DFT results

Crystal & Space group & Functional & Result \\
\hline
Rh₃InPb₂ & P6₃/mmc, #194 & r2SCAN+rVV10 & density 11.48 g/cm³; energy above competing phases 35 meV/atom; cohesive energy 4.62 eV/atom; states at Fermi level 0.50 per eV per atom \\
Li₂NiTiO₄ & Imma, #74 & PBE & density 4.27 g/cm³; energy above competing phases 84 meV/atom; cohesive energy 5.32 eV/atom \\
MgCdGeSe4 & Pnma & r2SCAN & volume 25.0 Å³/atom \\
LiLa₄CoO₈ & C2/m, #12 & HSE06 & magnetic moment 0.00 μB/atom \\